Compound; Symmetry; System; Method; Chemical isomer shift of tin relative to SnO2 or CaSnO3 [mm/s]; Quadrupolar splitting for Sn [mm/s]; Principal EFG component Vzz at the Sn site [×10²¹ V/m²]; Asymmetry parameter η of the Sn EFG tensor
zirconium tin selenide Zr3Sn2Se8; C2/m, no. 12; 119Sn Mössbauer parameters; r²SCAN+rVV10; 3.75; -0.70; 8.23; 0.41
Y8Sn3AsTe4; R-3m, no. 166; 119Sn Mössbauer parameters; r²SCAN+rVV10; 1.87; -0.10; 1.21; 0.53
ScGaSn2; P4/mmm; 119Sn Mössbauer spectrum; DFT (r2SCAN); 2.30; -1.08; 12.7; 0.44
magnesium tin oxide MgSnO3; I4/mcm, no. 140; 119Sn Mössbauer parameters; DFT (r2SCAN); -0.04; 0.49; -5.97; 0.00
zirconium tin nitride Zr2SnN; R-3m, no. 166; 119Sn Mössbauer parameters; DFT (r2SCAN); 2.05; 2.45; -29.6; 0.00
Pt4SnSb3; Pmm2; 119Sn Mössbauer spectrum; DFT (r2SCAN); 1.79; -0.56; 6.73; 0.07
intermetallic Ba2PtSn; P2_1/m, no. 11; 119Sn Mössbauer parameters; DFT (r2SCAN); 1.83; -0.43; 4.79; 0.76